Computed values

Q: What does r2SCAN+rVV10 give for Sb2SiS6 (#81)?
A: The theoretical minimum vertical gap of the isolated monolayer minus its band gap is 0.05 eV, the single-layer E_vac − E_VBM (E_vac − E_F for a metal) is 6.36 eV, the work function difference ΔΦ between the two faces of a free-standing layer is 0.00 eV, the theoretical bulk-to-monolayer band-gap widening is 0.54 eV and the 2D magnetization M_2D of a freestanding layer is 0 μB per nm².